Simulation summary

[r²SCAN+rVV10] BaK4S8V2 (space group Ibam, orthorhombic): effective mass of electrons along the crystallographic a axis = 3.2 mₑ, electron mass parallel to the c-axis = 3.2 mₑ, electron effective mass along [010] = 35 mₑ
[HSE03] Sr2FeO2F2 (space group I4/mmm): net magnetic moment μ = 0.57 μB per atom